{"formula": "dichromium nitride (Cr2N)", "sg": "#162", "xc": "r2SCAN", "volume of the unit cell (9 atoms) [Å³]": 92.43}
{"formula": "strontium copper oxide (SrCuO2)", "sg": "#65", "xc": "N12", "unit cell volume (Z = 4) [Å³]": 210.2}
{"formula": "hafnium zirconium rhenium silicide (HfZrRe2Si2)", "sg": "#189", "xc": "SevenNet-0 (machine-learned potential)", "conventional cell volume [Å³]": 290.2, "number of formula units Z": 3, "volume per atom [Å³]": 16.12}
{"formula": "CdGaS2Cl", "sg": "#10", "xc": "r2SCAN", "cell volume (Z = 1) [Å³]": 115.8}